Simulation summary

## La3SnN2 [I4/mmm], at 2 GPa
r2SCAN results
change in volume: -2.289 %

## La4Se7S [P1, triclinic]
r2SCAN+rVV10 results
gap slope with pressure: -61.7 meV/GPa
computed gap slope with log volume: 4.28 eV
computed least direct gap slope with log volume: 3.39 eV
hydrostatic bulk modulus: 69.3 GPa

## Sb4Se3S3 [P2_1/m, monoclinic], electrons as charge carriers
HSE06 + SOC results
Seebeck coefficient at 900 K (doping 1e+18 per cm³): -605 μV/K
Seebeck coefficient at 900 K (doping 1e+19 per cm³): -407 μV/K
Seebeck coefficient at 900 K (doping 1e+20 per cm³): -214 μV/K
Seebeck coefficient at 900 K (doping 1e+21 per cm³): -65 μV/K

## Mn2Fe2IrPtAl2 [P-4m2, tetragonal]
r2SCAN results
permittivity at 633 nm (ε1): 6.8
permittivity at 633 nm (ε2): 25

## Ca2(BO3)Cl [P21/c]
r2SCAN results
mean electron effective mass: 0.51 m_e

## V-Ru-Co-Ga compound VRuCoGa [P4mm, tetragonal]
PET-OMat-S (machine-learned potential) results
formation energy: -0.3 eV/atom

## Al2BP2As [P3m1], neutral As vacancy, 54-atom cell, from the pure elements
HSE06 results
remark: doubtful: it includes the strain energy of another functional's geometry
formation energy: 4.3 eV

## BeSnPAs [Cc, monoclinic]
LAK results
computed band gap: 1.3 eV

## USiS [P4/nmm, tetragonal]
PBEsol results
computed band gap: 0.0 eV

## SrCaNCl [R3m]
LDA results
remark: doubtful: it includes the strain energy of another functional's geometry
energy relative to the P63mc structure: -4.95 meV/atom

## Sc-Ti-Ru compound ScTi3Ru4 [Pmmm, orthorhombic]
r2SCAN results
elastic constant (C11): 407 GPa
elastic constant (C12): 107 GPa
elastic constant (C13): 112 GPa
elastic constant (C22): 340 GPa
elastic constant (C23): 174 GPa
elastic constant (C33): 340 GPa

## BaSiF6 [R-3m], interstitial F
r2SCAN with HSE06 band edges results
transition level above valence band (+1/0): 1.13 eV
transition level below conduction band (+1/0): 9.03 eV
transition level above valence band (0/-1): 3.54 eV
transition level below conduction band (0/-1): 6.62 eV

## TiPtCu2 [P21/m]
r2SCAN results
reflectance (450 nm): 51 %
reflectance (550 nm): 55 %
reflectance (633 nm): 55 %
reflectance (650 nm): 55 %

## GdAg6O8Cl [Fm-3m]
r2SCAN results
colour CIELAB (L*): 61
colour CIELAB (a*): -15
colour CIELAB (b*): 3
colour CIELAB (C*): 15

## Ir2AuZn3 [P4/mmm], (110) surface, 6.5 Å film
HSE06 results
computed band gap: 0.0 eV

## IrS2 (iridium sulfide) [Pnma, orthorhombic], Cl-for-S substitution (ClS), Wyckoff 4c, x = 0.49, y = 0.25, z = 0.72, in the chemical potential limit that most favors the defect
r2SCAN with HSE06 band edges results
remark: further charges may be stable
formation energy with Fermi level in mid gap: 0.85 eV